Simulation summary

| Formula | Symmetry | Functional | Remark | Result |
|---|---|---|---|---|
| Cd3CoO4 | Pm-3m | PET-OMat-S (machine-learned potential) | not the ground state | unit-cell volume 103.2 Å³; number of atoms in the cell 8 |
| Mg3Ag3Ga2 | P-62m | r2SCAN | - | conventional cell volume 146.2 Å³; number of formula units Z 1; volume per atom 18.27 Å³ |
| SrCa2LaRh | P4/mmm | PET-OMat-S (machine-learned potential) | - | unit cell volume (Z = 1) 185.5 Å³; volume per atom 37.10 Å³ |
| SrSnTe2 | R-3m | r2SCAN | - | volume of the unit cell (hexagonal axes) 426.2 Å³; number of atoms in the cell 12 |